Within r²SCAN+U, Ni2O(PO4) (Pnma) is found to have a plasma frequency of 0.73 eV, a rms Fermi velocity of 0.97 ×10⁵ m/s, a resistivity times mean free path of 109 ×10⁻¹⁶ Ω m², a lowest plasma frequency of 0.56 eV, a highest plasma frequency of 0.94 eV and a resistivity times mean free path along best axis of 61.7 ×10⁻¹⁶ Ω m².
SrBi2Te4 (R-3m) was studied in r²SCAN+rVV10 (remark: without LO-TO splitting), where its top optical phonon equals 149 cm-1.
Within HSE06+D3, BiTeF (P3m1) is found to have a lowest optical phonon at the zone centre (negative if imaginary) of 77.34 cm⁻¹.
Within r²SCAN+rVV10, Ra11Bi10 (Immm) is found to have a volume of 44.6 Å³/atom.